BaAl2O4 in P6322, +2.4% biaxial strain in the (0001) plane, other dimensions held; optPBE-vdW; me*: 0.44 m_e
BaSrMgS2I2 in Cmcm; MVS; me*: 0.47 m_e
Rb2Sc2HfS6 in C2/m; r²SCAN+rVV10; me*: 0.78 m_e
(NH4)4(CO3)(HCO3)2·H2O in Fmm2; r²SCAN+rVV10; me*: 0.65 m_e
Sc2Ga4AlInO12 in C2; GLLB-SC (remark: doubtful: the differences between the cells may be largely numerical noise or rounding); me*: 0.40 m_e
In5Br4Cl in R-3m; r²SCAN+rVV10; me*: 0.29 m_e
LiMgPS4 in I-4; r2SCAN; me*: 0.92 m_e
CoRh3As4P4 in P1; rev-vdW-DF2 (remark: doubtful); me*: 1.08 m_e
CuCd2(PO4)2 in P-1; r2SCAN; me*: 42.00 m_e
TlH2N in P21/m; vdW-DF2; me*: 0.34 m_e
Bi2GaTaO7 in Imma; r2SCAN; me*: 0.55 m_e
ZrSnS4 in C2/m, sheet, 2 layers; r²SCAN+rVV10; me*: 0.72 m_e